First-principles data

Crystal, Space group, Functional, Remark, Result
cubic scandium zirconium nitride (Sc3ZrN4), "Pm-3m, #221", r2SCAN, -, conventional cell volume (Z = 1) 92.08 Å³; volume per atom 11.51 Å³
triclinic C7H8O2S, "P-1, #2", HSE06+D3, -, volume of the unit cell (36 atoms) 354.9 Å³
tetragonal barium magnesium antimonide (BaMg2Sb2), "I4/mmm, #139", LDA, -, cell volume V 287.6 Å³; number of atoms in the cell 10
tetragonal nickel chromium sulfide (Ni2CrS4), "I-42m, #121", vdW-DF-cx, -, unit-cell volume (Z = 2) 244.5 Å³
Ga2O3, Pbcn, r2SCAN, -, unit cell volume 187.6 Å³; number of atoms in the cell 20
monoclinic intermetallic Mn2Pd5Au5, "C2/m, #12", r2SCAN, -, unit-cell volume 383.3 Å³; number of formula units Z 2
γ-CuTi, -, PET-OMat-S (machine-learned potential), -, unit cell volume 57.37 Å³; number of formula units Z 2
monoclinic vanadium tungsten sulfide (VW2S4), "C2/m, #12", PBEsol, -, unit cell volume (Z = 2) 211.6 Å³
hexagonal strontium gallium arsenide (SrGa2As2), "P6_3/mmc, #194", r2SCAN, -, conventional cell volume 244.4 Å³; number of formula units Z 2
monoclinic intermetallic Y4Co4InGa, "C2/m, #12", HSE06, doubtful: it relaxed to a cell whose proportions differ from the given one's by over 8%, cell volume 418.5 Å³; number of formula units Z 2
rhombohedral tin bismuth zirconium oxide (SnBi2ZrO6), "R3, #146", PBEsol, -, "volume of the conventional unit cell (hexagonal axes, 30 atoms) 450.7 Å³"
tetragonal intermetallic Mg2NiAg, "P4/mmm, #123", PBEsol, -, cell volume (4 atoms) 62.64 Å³
rhombohedral AlTa5SiC3, "R3m, #160", SevenNet-l3i5 (machine-learned potential), -, unit-cell volume (hexagonal axes) 409.5 Å³; number of formula units Z 3
MnB, Cmcm, r2SCAN, -, cell volume 66.72 Å³; number of formula units Z 4; volume per atom 8.340 Å³
B2 RuGa, Pm-3m, r2SCAN, -, unit-cell volume 26.96 Å³; number of formula units Z 1
K2CdSiSe4, Pca21, r2SCAN+rVV10, -, conventional cell volume (Z = 8) 1837 Å³; volume per atom 28.71 Å³